Computed values

Ir2Co3Ag in P3m1, (11-20) surface, 4.0 Å film / PBEsol+DMFT / electronic heat capacity coefficient: 147.18 mJ/(mol K²)
VHfTaC$_{3}$(110) surface in I4mm, 4.4 Å thick film / PBEsol+DMFT / electronic heat capacity coefficient: 7.818 mJ/(mol K²)
V$_{2}$Ga in I4/mmm / PBEsol+DMFT / electronic heat capacity coefficient: 8.454 mJ/(mol K²)
VFeCoGa in F-43m, +1.6% biaxial strain in the (001) plane / PBEsol+DMFT / electronic heat capacity coefficient: 25.524 mJ/(mol K²)
NbSi in Cmcm / PBEsol+DMFT / electronic heat capacity coefficient: 2.976 mJ/(mol K²)
TiAuAl$_{2}$ in P4/mmm / PBEsol+DMFT / electronic heat capacity coefficient: 5.304 mJ/(mol K²)
Pt$_{2}$NiAg(110) surface in P4/mmm, 3.9 Å thick film / PBEsol+DMFT / electronic heat capacity coefficient: 25.308 mJ/(mol K²)
Ti$_{3}$Cd$_{2}$ in R-3m / PBEsol+DMFT / electronic heat capacity coefficient: 40.575 mJ/(mol K²)